compound; space group; case; method; result
BaMg3(P2O7)2; P21/c; at 600 K; r2SCAN meta-GGA; "κL ∥ a (within one 100 nm grain) 1.7 W m⁻¹ K⁻¹; b-axis lattice thermal conductivity of a single 100 nm grain 1.4 W m⁻¹ K⁻¹; lattice thermal conductivity κL of an individual 100 nm crystallite along the c axis 1.7 W m⁻¹ K⁻¹"
AgMgCrF6; P-31c; at 300 K; r2SCAN+U; "κL ∥ a (within one 100 nm grain) 2.4 W m⁻¹ K⁻¹; b-axis lattice thermal conductivity of a single 100 nm grain 2.4 W m⁻¹ K⁻¹; lattice thermal conductivity κL of an individual 100 nm crystallite along the c axis 1.1 W m⁻¹ K⁻¹"
CdZnO2; P-4m2; at 300 K; r2SCAN meta-GGA; "κL ∥ a (within one 100 nm grain) 12 W m⁻¹ K⁻¹; b-axis lattice thermal conductivity of a single 100 nm grain 12 W m⁻¹ K⁻¹; lattice thermal conductivity κL of an individual 100 nm crystallite along the c axis 7.0 W m⁻¹ K⁻¹"
GdBi₂O₄Cl; P4/mmm; temperature: 600 K; r2SCAN meta-GGA; "κL ∥ a (within one 100 nm grain) 3.6 W m⁻¹ K⁻¹; b-axis lattice thermal conductivity of a single 100 nm grain 3.6 W m⁻¹ K⁻¹; lattice thermal conductivity κL of an individual 100 nm crystallite along the c axis 0.54 W m⁻¹ K⁻¹"
PdSeO₃; Pnma; temperature: 300 K; r2SCAN meta-GGA; "κL ∥ a (within one 100 nm grain) 3.5 W m⁻¹ K⁻¹; b-axis lattice thermal conductivity of a single 100 nm grain 7.8 W m⁻¹ K⁻¹; lattice thermal conductivity κL of an individual 100 nm crystallite along the c axis 2.1 W m⁻¹ K⁻¹"
AgAsTeO₆; P-31c; temperature: 300 K; r2SCAN meta-GGA; "κL ∥ a (within one 100 nm grain) 5.4 W m⁻¹ K⁻¹; b-axis lattice thermal conductivity of a single 100 nm grain 5.4 W m⁻¹ K⁻¹; lattice thermal conductivity κL of an individual 100 nm crystallite along the c axis 0.86 W m⁻¹ K⁻¹"
orthorhombic La(CO₃)(OH); P2₁2₁2₁; temperature: 300 K; r2SCAN meta-GGA; lattice thermal conductivity κL of an individual 100 nm crystallite along the c axis 1.2 W m⁻¹ K⁻¹
LaP5; P21/m; at 300 K; r2SCAN meta-GGA; "κL ∥ a (within one 100 nm grain) 2.0 W m⁻¹ K⁻¹; b-axis lattice thermal conductivity of a single 100 nm grain 2.7 W m⁻¹ K⁻¹; lattice thermal conductivity κL of an individual 100 nm crystallite along the c axis 1.2 W m⁻¹ K⁻¹"
SnSe; P2₁/m; temperature: 300 K; r2SCAN+rVV10; "κL ∥ a (within one 100 nm grain) 1.1 W m⁻¹ K⁻¹; b-axis lattice thermal conductivity of a single 100 nm grain 1.8 W m⁻¹ K⁻¹; lattice thermal conductivity κL of an individual 100 nm crystallite along the c axis 0.67 W m⁻¹ K⁻¹"
rutile-type CoF₂; -; temperature: 300 K; r2SCAN+U; "κL ∥ a (within one 100 nm grain) 6.6 W m⁻¹ K⁻¹; b-axis lattice thermal conductivity of a single 100 nm grain 6.6 W m⁻¹ K⁻¹; lattice thermal conductivity κL of an individual 100 nm crystallite along the c axis 11 W m⁻¹ K⁻¹"
Mg₂Al₂Se₃S₂; P-3m1; temperature: 300 K; r2SCAN+rVV10; "κL ∥ a (within one 100 nm grain) 7.7 W m⁻¹ K⁻¹; b-axis lattice thermal conductivity of a single 100 nm grain 7.7 W m⁻¹ K⁻¹; lattice thermal conductivity κL of an individual 100 nm crystallite along the c axis 0.62 W m⁻¹ K⁻¹"
BiMnWO6; Cc; at 600 K; r2SCAN+U; "κL ∥ a (within one 100 nm grain) 1.5 W m⁻¹ K⁻¹; b-axis lattice thermal conductivity of a single 100 nm grain 1.4 W m⁻¹ K⁻¹; lattice thermal conductivity κL of an individual 100 nm crystallite along the c axis 1.1 W m⁻¹ K⁻¹"
VMo3Se8; P-6m2; at 600 K; r2SCAN+rVV10; "κL ∥ a (within one 100 nm grain) 13 W m⁻¹ K⁻¹; b-axis lattice thermal conductivity of a single 100 nm grain 13 W m⁻¹ K⁻¹; lattice thermal conductivity κL of an individual 100 nm crystallite along the c axis 0.35 W m⁻¹ K⁻¹"
NiCr₂O₄; Ima2; temperature: 300 K; r2SCAN+U; "κL ∥ a (within one 100 nm grain) 9.3 W m⁻¹ K⁻¹; b-axis lattice thermal conductivity of a single 100 nm grain 7.8 W m⁻¹ K⁻¹; lattice thermal conductivity κL of an individual 100 nm crystallite along the c axis 10 W m⁻¹ K⁻¹"
CdZnGe₂As₄; I-4; temperature: 300 K; r2SCAN meta-GGA; "κL ∥ a (within one 100 nm grain) 4.3 W m⁻¹ K⁻¹; b-axis lattice thermal conductivity of a single 100 nm grain 4.3 W m⁻¹ K⁻¹; lattice thermal conductivity κL of an individual 100 nm crystallite along the c axis 3.8 W m⁻¹ K⁻¹"
Ba₂Cu₇(AsO₄)₆; P-1; temperature: 300 K; r2SCAN meta-GGA; "κL ∥ a (within one 100 nm grain) 1.7 W m⁻¹ K⁻¹; b-axis lattice thermal conductivity of a single 100 nm grain 1.2 W m⁻¹ K⁻¹; lattice thermal conductivity κL of an individual 100 nm crystallite along the c axis 1.6 W m⁻¹ K⁻¹"